First-principles data

When hcp Li (P63/mmc) is calculated with r2SCAN+D3(BJ), the unit-cell volume is 40.35 Å³ and the number of atoms in the cell is 2.
We ran DFT-PBEsol on RhCu4Al5 (P4/m) and found that its unit-cell volume is 129.2 Å³, its number of formula units Z is 1 and its volume per atom is 12.92 Å³.
We ran DFT-r2SCAN on TmMn2 (P63/mmc) and found that its cell volume (Z = 4) is 230.6 Å³.
We ran DFT-r2SCAN on KSrSb (P4/nmm) and found that its unit cell volume (Z = 2) is 265.2 Å³ and its volume per atom is 44.20 Å³.
We ran TPSS on AuAlTeSe (P4mm) and found that its unit cell volume is 179.5 Å³ and its number of formula units Z is 2.
We ran DFT-PBEsol on Hf3ZrBi2P2 (P3m1) and found that its cell volume is 167.0 Å³, its number of atoms in the cell is 8 and its volume per atom is 20.88 Å³.
We ran DFT-r2SCAN on NaSc7Ta4WC9F6 (Cm) and found that its cell volume is 708.4 Å³ and its number of atoms in the cell is 56.
We ran r2SCAN+rVV10 on Pt2ZrSe4 (R-3m) and found that its unit cell volume (hexagonal axes) is 465.4 Å³, its number of formula units Z is 3 and its volume per atom is 22.16 Å³.
We ran DFT-PBEsol on zincblende titanium carbide and found that its unit cell volume (8 atoms) is 102.9 Å³ and its volume per atom is 12.87 Å³.
When Na2CoGeO4 (Pc) is calculated with r2SCAN+U, the unit cell volume (16 atoms) is 213.6 Å³.
We ran HSE06+D3 on TlCd3O(OH)4F3 (P2_1) and found that its unit cell volume (Z = 2) is 359.4 Å³ and its volume per atom is 11.23 Å³.
We ran PET-MAD-S 1.6 (machine-learned potential) on bismuth (Pmma) (remark: doubtful) and found that its conventional cell volume is 68.91 Å³ and its number of atoms in the cell is 2.
We ran DFT-PBEsol on CdCu2O3 (Cmmm) and found that its conventional cell volume (Z = 2) is 138.8 Å³.
When Sr2SbF (Cmcm) is calculated with DFT-r2SCAN, the volume of the conventional unit cell (16 atoms) is 462.6 Å³.
We ran DFT (LDA) on CaTiIr2 (P4/mmm) and found that its unit cell volume is 65.01 Å³, its number of atoms in the cell is 4 and its volume per atom is 16.25 Å³.
We ran DFT-HSE06 on PtCo2Ge4 (R-3m) and found that its unit cell volume (hexagonal axes) is 309.2 Å³, its number of formula units Z is 3 and its volume per atom is 14.72 Å³.
We ran r2SCAN+U on Na2CuMnO4 (P2/m) and found that its cell volume (Z = 1) is 87.92 Å³.
We ran SevenNet-l3i5+D3(BJ) (machine-learned potential) on Cd3Mg3SSe5 (P3m1) and found that its unit-cell volume (Z = 1) is 321.4 Å³.
When MgCdSi2Sb2As2 (C2) is calculated with Hartree-Fock, the volume of the conventional unit cell is 448.9 Å³ and the number of formula units Z is 2.
We ran DFT-r2SCAN on Sc4MgHfOs4 (P4/mmm) and found that its unit cell volume (10 atoms) is 180.7 Å³ and its volume per atom is 18.07 Å³.
We ran DFT-r2SCAN on MgSc2HfO6 (Imm2) and found that its volume of the conventional unit cell (Z = 2) is 238.8 Å³ and its volume per atom is 11.94 Å³.
When ZrMo2O6 (Pnnm) is calculated with DFT-r2SCAN, the volume of the unit cell (54 atoms) is 613.4 Å³.
When Ag2TlBSe4 (I-4) is calculated with MACE-MPA-0 (machine-learned potential), the volume of the conventional unit cell (Z = 2) is 395.5 Å³.
We ran PET-OMat-S (machine-learned potential) on MgSb2 (P2_1/m) and found that its unit cell volume is 163.9 Å³ and its number of atoms in the cell is 6.
We ran DFT-r2SCAN on NiS (Fm-3m) and found that its conventional cell volume is 104.1 Å³ and its number of formula units Z is 4.
We ran DFT-r2SCAN on HfTaMo2 (P4/mmm) and found that its unit cell volume is 69.52 Å³, its number of formula units Z is 1 and its volume per atom is 17.38 Å³.
When YNiSn3 (I4/mmm) is calculated with DFT-r2SCAN, the cell volume V (Z = 4) is 462.0 Å³.
When V5Pd (Cmmm) is calculated with DFT-HSE06, the cell volume V is 159.0 Å³, the number of atoms in the cell is 12 and the volume per atom is 13.25 Å³.
When K8CdZn7As8 (P-6m2) is calculated with r2SCAN+rVV10, the volume of the unit cell (24 atoms) is 627.4 Å³ and the volume per atom is 26.14 Å³.
When lanthanum copper oxyselenide (P4/nmm) is calculated with PET-OMAD-S+D3(BJ) (machine-learned potential) (remark: doubtful: it relaxed to a cell whose proportions differ from the given one's by over 8%), the cell volume is 132.3 Å³ and the number of formula units Z is 2.
When α-magnesium is calculated with vdW-DF-cx, the unit-cell volume (2 atoms) is 45.94 Å³.
We ran r2SCAN+rVV10 on ordered W0.5Mo0.5S0.25Te1.75 (P3m1) and found that its unit cell volume is 296.5 Å³ and its number of atoms in the cell is 12.